compound  symmetry  system  functional  result
monoclinic Ba₂VO₄  No. 14  V 2p3/2 core level  r2SCAN+U  core-electron binding energy (CEBE) measured from the VB top 516.05 eV
Zn2VO(PO4)2  I4cm  O 1s core level  r2SCAN+U  core-electron binding energy (CEBE) measured from the VB top 530.45 eV
3R-NbS2  R3m  S 2p3/2 core level  HSE06  core-electron binding energy (CEBE) measured from the VB top 160.40 eV
bunsenite (NiO)  -  Ni 2p3/2 core level  HSE06  core-electron binding energy (CEBE) measured from the VB top 851.10 eV
K2NiF4-type Ca₂GeO₄  -  O 1s core level, reference: IrO2, in space group 136  r2SCAN  core-electron binding energy (CEBE) measured from the VB top 528.42 eV; core-level binding energy shift -1.58 eV; initial-state BE shift -3.47 eV; BE shift due to core-hole screening 1.89 eV
černýite (Cu₂CdSnS₄)  -  Cu 2p core level, reference: copper, in space group 225  r2SCAN  core-electron binding energy (CEBE) measured from the VB top 932.18 eV; core-level binding energy shift -0.52 eV; initial-state BE shift -1.42 eV; BE shift due to core-hole screening 0.90 eV
M-fergusonite LuNbO₄  -  Lu 4d5/2 core level  HSE06  core-electron binding energy (CEBE) measured from the VB top 187.76 eV